Calculated properties

CdGe2VO6 in R3, No. 146 by r2SCAN+U -> unit cell volume (hexagonal axes, 30 atoms) 322.2 Å³